{"formula": "Al2GaP3", "sg": "Imm2", "case": "[100] axis strained by +2%, remaining dimensions unchanged", "xc": "DFT-PBEsol", "remark": "without LO-TO splitting", "ω_max(Γ) [1/cm]": 431}
{"formula": "Rb2HgGe", "sg": "Cmcm", "case": "(110) surface", "xc": "DFT-r2SCAN", "γ_surf [J m⁻²]": 0.25}
{"formula": "Mn2NRu", "sg": "R3m", "xc": "DFT-r2SCAN", "average volume per atom [Å3/atom]": 11.2}
{"formula": "Bi2FeCrO6 (bismuth iron chromium oxide)", "sg": "R3", "xc": "DFT-HSE06", "electronic part of the relative permittivity (εel)": 6.28, "refractive index n": 2.50, "linear birefringence": 0.095, "normal-incidence reflectivity from ε∞": 0.184, "αe [Å³ per formula unit]": 18.7}
{"formula": "BaInO6Re", "sg": "P-31c", "xc": "r2SCANh", "magnetization M [μB/atom]": 0.00}
{"formula": "alpha-ruthenium tetraphosphide", "case": "at a temperature of 300 K", "xc": "DFT-r2SCAN", "intragranular κ_lat along the a axis (grain size 100 nm) [W/mK]": 11, "b-axis lattice thermal conductivity of a single 100 nm grain [W/mK]": 11, "intragrain lattice thermal conductivity along c for a grain size of 100 nm [W/mK]": 12}
{"formula": "CaGa2Se4 (calcium selenogallate)", "sg": "I422", "case": "calcium vacancy", "xc": "r2SCAN+rVV10 with HSE06 band edges", "trap level Et − Ev (0/-) [eV]": 0.45, "trap depth Ec − Et (0/-) [eV]": 2.18, "trap level Et − Ev (-/2-) [eV]": 0.64, "trap depth Ec − Et (-/2-) [eV]": 1.99}
{"formula": "C10H11ClO4S", "sg": "P21", "xc": "DFT-HSE06", "calculated smallest direct band-gap energy Eg,dir [eV]": 5.05, "calculated SOC-corrected band gap [eV]": 5.04}